First-principles data

Within r2SCAN with HSE06's shift, amorphous arsenic-selenium-sulfur (9 at.% As, 6 at.% Se and 85 at.% S) (remark: a learned potential made the glass; this method failed a lab check: Tauc gap, between like materials) is found to have a calculated Tauc-plot optical bandgap of 2.211 eV.